{"formula": "Mg6CuGaO8", "sg": "P4/mmm", "case": "neutral Mg vacancy (site 1 of 3), 32-atom cell, from the pure elements", "xc": "PET-MAD-S 1.6 (machine-learned potential)", "defect formation enthalpy ΔHf [eV]": 4.10}
{"formula": "Bi2Sb2GeTe7", "sg": "P-3m1", "case": "random alloy", "xc": "r2SCAN+rVV10", "ΔE_mix [meV/atom]": 0.7, "symmetric Margules parameter W [eV per shared site]": 0.009, "crystal density [g cm⁻³]": 6.89, "deviation from Vegard's law, (V − V_Vegard)/V_Vegard [%]": 0.3}
{"formula": "GaAl3As4", "sg": "P-43m", "case": "As on Ga's site, in the growth that favours it most", "xc": "r2SCAN with HSE06 band edges", "defect formation enthalpy with the Fermi energy at midgap [eV]": 1.48}
{"formula": "I41/amd Sn(110) on I4/mcm CuAl2(110)", "xc": "r2SCAN+rVV10", "work of separation W_sep [J m-2]": 1.67, "minimum distance across the interface d_min [angstrom]": 2.61, "Φ(Sn) − Φ(CuAl₂) [eV]": 0.06}
{"formula": "Eu₆PoO₁₂", "sg": "R3̄, #148", "xc": "r2SCAN meta-GGA", "Vzz(Po) [×10²¹ V/m²]": 11.5, "(Vxx − Vyy)/Vzz at the Po site": 0.00}
{"formula": "Bi₄O₄Se₃", "sg": "Amm2, #38", "xc": "r2SCAN meta-GGA", "Kurtz–Perry effective second-harmonic generation coefficient dKP [pm/V]": 19.2, "maximum second-order NLO coefficient d for co-polarized fundamental and SH waves [pm/V]": 34.5, "Miller's delta [pm/V]": 0.019}
{"formula": "C4H5NO3", "sg": "P212121", "xc": "DFT-LDA", "remark": "doubtful", "orientationally averaged effective hole mass (harmonic average) [m0]": 9.134}
{"formula": "TlCu₂S₂", "sg": "I4/mmm, #139", "xc": "r2SCAN meta-GGA", "Vzz(Tl) [×10²¹ V/m²]": 0.51, "(Vxx − Vyy)/Vzz at the Tl site": 0.00, "Vzz(Cu) [×10²¹ V/m²]": 2.56, "(Vxx − Vyy)/Vzz at the Cu site": 0.00, "absolute value of eQV_zz/h at the copper nucleus [MHz]": 13.6, "highest NQR transition frequency for Cu [MHz]": 6.81}
{"formula": "Ca₃Ni₇B₂", "sg": "R3̄m, #166", "xc": "r2SCAN meta-GGA", "intrinsic resistivity at 300 K [micro-ohm cm]": 24.0}
{"formula": "diamond cubic Si", "sg": "Fd-3m", "case": "Sn on Si's site next to interstitial C", "xc": "HSE06 hybrid DFT", "Eb for Sn_Si (q = 0) + Cᵢ (q = +1) → (Sn_Si-Cᵢ) (q = +1) (positive means attraction) [eV]": 0.41, "Eb for Sn_Si (q = 0) + Cᵢ (q = 0) → (Sn_Si-Cᵢ) (q = 0) (positive means attraction) [eV]": 0.41, "Eb for Sn_Si (q = 0) + Cᵢ (q = -1) → (Sn_Si-Cᵢ) (q = -1) (positive means attraction) [eV]": 0.36}
{"formula": "NiAs-type SnCu", "case": "biaxial ε∥ = +2.4%, (101̄0) plane", "xc": "r2SCAN meta-GGA", "lowest zone-center optical phonon frequency (negative if imaginary) [cm^-1]": 103.7}
{"formula": "Si0.21875Ge0.78125/Si0.375Ge0.59375Sn0.03125 on Si0.5Ge0.5(001)", "xc": "HSE06+SOC", "conduction band offset Ec(Si₀.₃₇₅Ge₀.₅₉₃₇₅Sn₀.₀₃₁₂₅) − Ec(Si₀.₂₁₈₇₅Ge₀.₇₈₁₂₅) [eV]": -0.084, "valence band offset Ev(Si₀.₂₁₈₇₅Ge₀.₇₈₁₂₅) − Ev(Si₀.₃₇₅Ge₀.₅₉₃₇₅Sn₀.₀₃₁₂₅) [eV]": 0.083, "theoretical bandgap of Si₀.₂₁₈₇₅Ge₀.₇₈₁₂₅ [eV]": 0.832, "theoretical bandgap of Si₀.₃₇₅Ge₀.₅₉₃₇₅Sn₀.₀₃₁₂₅ [eV]": 0.831}
{"formula": "RbCuMnBr₆", "sg": "C2, #5", "xc": "r2SCAN+SOC", "spin magnetization [T]": 0.20}
{"formula": "SrPdGa₂Si", "sg": "Imm2, #44", "xc": "r2SCAN meta-GGA", "volume [Å³ per atom]": 19.4}
{"formula": "Ca2Zn3Al5", "sg": "Ibam", "xc": "r2SCAN meta-GGA", "average Bader volume of Ca [Å^3]": 14.5, "average Bader volume of Zn [Å^3]": 25.6, "average Bader volume of Al [Å^3]": 17.7}
{"formula": "Zn₂GeAs₃(010)", "sg": "Cc, #9", "case": "outermost layer a half layer of Zn₂As₂, subsurface ZnGeAs₂", "xc": "r2SCAN meta-GGA", "average surface stress (fxx + fyy)/2 (positive in tension) [N/m]": 0.1}